DFT results

Calculations on titanium tungsten carbide (Ti3WC4) [R-3m] with DFT-r2SCAN yield a computed energy gap of 0.0 eV.
Calculations on tungsten tin sulfide (WSnS4) [Cm] with HSEsol yield a computed energy gap of 0.0 eV.
Calculations on C4H12N2O6V2 [P21/c] with DFT-HSE06 yield a computed energy gap of 4.9 eV.
With DFT-HSE06, we obtain for intermetallic W2Rh [Fd-3m] (fixed Cr2Rh cell) a computed energy gap of 0.0 eV.
Calculations on intermetallic Nb2CrFe [Fm-3m] with DFT-HSE06 yield a computed energy gap of 0.0 eV.
Calculations on Sr3Ni2CmO8 [Amm2] with r2SCAN+U yield a computed energy gap of 0.0 eV.
With GW (G0W0 from r2SCAN), we obtain for ZnTlAlSe3Te [P1] (biaxial ε_∥ = -1%, (001) plane) a computed energy gap of 1.5 eV.
Calculations on AgCuGa2Te3S [Cm] (biaxial ε_∥ = +3%, (001) plane) with BEEF-vdW yield a computed energy gap of 0.0 eV.
With DFT-HSE06, we obtain for VOBr [Pmmn] a computed energy gap of 2.8 eV.
Calculations on copper indium gallium sulfide (Cu2InGaS4) [I-42m] with r2SCANh yield a computed energy gap of 1.3 eV.
Calculations on C5H7Br3N2 [P21/c] with DFT-HSE06 yield a computed energy gap of 5.2 eV.
Calculations on BiAm3Ru4O14 [R-3m] with DFT-HSE06 yield a computed energy gap of 0.8 eV.
Calculations on radium beryllium arsenide (RaBe2As2) [Pnma] with DFT-HSE06 yield a computed energy gap of 0.7 eV.
Calculations on ordered MgSe0.5S0.5 [P-6m2] with evGW0 yield a computed energy gap of 4.6 eV.
Calculations on Ca2ZnPN [P21/m] with DFT-HSE06 yield a computed energy gap of 1.7 eV.
With DFT-HSE06, we obtain for a (100) slab of AgBiSTe [P4/nmm] (9.4 Å thick layer) a computed energy gap of 1.1 eV.
With HSE06+D3, we obtain for BiSb3S2Se2Te2 [Pm] (-1.2% axial strain in the [100] direction) a computed energy gap of 0.6 eV.
With DFT-HSE06, we obtain for lanthanum aluminum selenide (LaAlSe2) [Pm] a computed energy gap of 0.6 eV.
Calculations on ZrSiC2 [P3m1] (biaxial ε_∥ = +1.5%, (0001) plane) with HSE06@PBE yield a computed energy gap of 1.1 eV.
Calculations on silver palladium gallium oxide (Ag3Pd3GaO8) [C2/m] with DFT-HSE06 yield a computed energy gap of 1.1 eV.
With DFT-r2SCAN, we obtain for Ga2Al2PAs3 [Fmm2] (biaxial ε_∥ = -0.75%, (001) plane) a computed energy gap of 1.6 eV.
With DFT-PBEsol, we obtain for beryllium zinc lead arsenide (BeZnPb2As4) [I-4] a computed energy gap of 0.0 eV.
With DFT-HSE06, we obtain for Rb2ZrI4Br2 [I4/mmm] a computed energy gap of 2.6 eV.
With DFT-r2SCAN, we obtain for zirconium tantalum carbide (Zr2TaC2) [C2/c] (fixed Ti2TaC2 cell) a computed energy gap of 0.0 eV.
Calculations on SnGeS2Se2 [Cm] (biaxial ε_∥ = +2%, (100) plane) with DFT (LDA) yield a computed energy gap of 0.5 eV.
With DFT-HSE06, we obtain for a (001) slab of gold tin antimonide (AuSn3Sb) [P21/c] (17.8 Å thick layer) a computed energy gap of 0.0 eV.
With DFT-HSE06, we obtain for MgIn2Br3Cl [Immm] a computed energy gap of 3.3 eV.
Calculations on Ba3P2F4 [P4/mmm] with DFT-HSE06 yield a computed energy gap of 0.5 eV.
Calculations on titanium tungsten nitride (TiWN) [I41md] with DFT (LDA) yield a computed energy gap of 0.0 eV.
With HSEsol, we obtain for intermetallic CoCu3In2 [Cm] a computed energy gap of 0.0 eV.
Calculations on Pu2C3-type Th2C3 with DFT-PBEsol yield a computed energy gap of 0.0 eV. In the lab, Th2C3 (I-43d) shows a band gap of 0 eV (a metal, no gap).
Calculations on Re4As6Se3 [R3m] with r2SCAN+rVV10 yield a computed energy gap of 0.0 eV.